Crystal  Symmetry  Case  Theory  Result
NbPd6Ga  P4/mmm  -  r2SCAN  mean Bader atomic volume of niobium 12.5 Å^3; mean Bader atomic volume of palladium 15.8 Å^3; mean Bader atomic volume of gallium 12.5 Å^3
Sr2Zn2O2TeS  P3m1  at 300 K  r2SCAN  κL 3.4 W m⁻¹ K⁻¹; phonon thermal conductivity of the isotopically pure crystal 3.4 W m⁻¹ K⁻¹; lattice thermal conductivity at a crystallite size of 100 nm 2.4 W m⁻¹ K⁻¹; lattice thermal diffusivity αL 1.9 mm²/s; CV per unit volume 1.76 MJ/(m³ K); heat-capacity-weighted phonon–phonon linewidth in per cent of frequency 2.2
AgPd₄Sn  C2/m  -  r2SCAN  Re εr at 633 nm wavelength -8.1; imaginary part of the dielectric function at 633 nm 14
AtCaF  P4/nmm  -  r2SCAN+rVV10  electron DOS effective mass 0.26 m_e; NC (300 K) 3.4e+18 cm⁻³; energy of the next conduction band above the lowest one 0.11 eV; valence-band hole effective mass 0.68 m_e; mh* (DOS) 6.1 m_e; VB effective density of states at 300 K 3.8e+20 cm⁻³
Mn2TaS4  C2/m  -  SevenNet-0 (machine-learned potential)  V/N 15.7 A^3/atom
La3SbSe6  Cmc21  -  r2SCAN+rVV10  electric field gradient Vzz at Sb -6.23 ×10²¹ V/m²; Sb quadrupolar asymmetry parameter ηQ 0.46; magnitude of CQ(Sb) 81.8 MHz; frequency of the uppermost Sb NQR line 23.6 MHz
C₄IrN₄Rh  I4/m  -  r2SCAN+rVV10  shear modulus 45 GPa; Young's modulus E 79 GPa
VRhGa  P-62m  -  r2SCAN  maximum spin moment within an atomic sphere 0.99 Bohr magnetons